Calculated properties

Within HSE06+SOC, Mo2Te3Se (space group P3m1) is found to have an intrinsic σ/τ at 600 K of 0.00094 ×10¹⁸ per Ω m s and an intrinsic σ/τ at 900 K of 0.035 ×10¹⁸ per Ω m s.
MgTe (space group P4<sub>2</sub>/mnm) was studied in r2SCAN+rVV10 and r2SCAN, where its averaged LO-phonon energy E<sub>LO</sub> equals 35 meV.
Mo2CrMn3 (space group R-3m) was studied in DFT-LDA, where its computed band gap equals 0.0 eV.
C<sub>6</sub>H<sub>16</sub>Cl<sub>4</sub>N<sub>4</sub>Pt (space group P2<sub>1</sub>/c) was studied in r2SCAN+rVV10, where its C 2p PDOS per atom integrated over occupied states equals 2.8, its mean energy of the filled carbon 2p states measured from the valence band edge equals -4.60 eV, its Cl 3p PDOS per atom integrated over occupied states equals 5.4 and its mean energy of the filled chlorine 3p states measured from the valence band edge equals -2.04 eV.
BaCl<sub>3</sub>H (space group P2<sub>1</sub>/c) was studied in r2SCAN+rVV10, where its E_above_hull equals 41 meV atom⁻¹, its cohesive energy equals 3.73 eV per atom and its mass per unit volume equals 3.20 g/cm3.
Within r2SCAN+rVV10 with HSE06 band edges, Li<sub>Mg</sub> in In<sub>2</sub>Mg<sub>2</sub>Se<sub>5</sub> (space group P-3m1) is found to have an ε(-/0) − E<sub>v</sub> of 0.50 eV and an E<sub>c</sub> − ε(-/0) of 0.95 eV.
Al<sub>16</sub>Co<sub>3</sub>La<sub>4</sub> (space group P4/mmm) was studied in r2SCAN meta-GGA, where its single-crystal elastic constant C11 equals 174 GPa, its single-crystal elastic constant C12 equals 53.0 GPa, its single-crystal elastic constant C13 equals 34.5 GPa, its single-crystal elastic constant C33 equals 178 GPa, its single-crystal elastic constant C44 equals 59.1 GPa and its single-crystal elastic constant C66 equals 76.6 GPa.
Within r2SCAN meta-GGA, amorphous In46Zn33Sn21 oxide (remark: a learned potential made the glass) is found to have an ε<sub>s</sub> of 15.416.
Y2Au2Sn (space group Immm) (on the lattice of Y2Pt2Sn) was studied in HSE06 hybrid DFT, where its average DOS within approximately ±0.2 eV of the Fermi level equals 0.577 states/eV per atom.
The O 1s core level of Li2O (space group Pnma) (reference: IrO2, in space group 136) was studied in r2SCAN meta-GGA, where its E<sub>B</sub> measured from E<sub>VBM</sub> equals 528.11 eV, its core-level binding energy shift equals -1.89 eV, its initial-state core-level shift equals -4.24 eV and its final-state contribution to the core-level shift equals 2.35 eV.
Within PET-OMAD-S (machine-learned potential), I<sub>3</sub>PZn<sub>3</sub> (space group Pm) is found to have a heat of formation of -0.5 eV per atom.
Within r2SCAN meta-GGA, AgAuBa<sub>5</sub> (space group P2<sub>1</sub>/m) is found to have a net spin magnetisation including spin-orbit coupling of 0.35 μB per formula unit.